Computed values

According to r²SCAN, Mo4TcSi3 [I4/mcm] has a unit cell volume (Z = 4) of 449.3 Å³ and a volume per atom of 14.04 Å³.
At the vdW-DF-cx level, TaRhIrAl [Pmmm] shows a unit cell volume (4 atoms) of 59.68 Å³.
At the GGA-PBEsol level, Ag4AlGa [Pmc21] shows a unit cell volume of 194.9 Å³, a number of formula units Z of 2 and a volume per atom of 16.24 Å³.
According to r²SCAN, calcium titanium sulfide [Pnma] has a volume of the unit cell (Z = 4) of 398.8 Å³.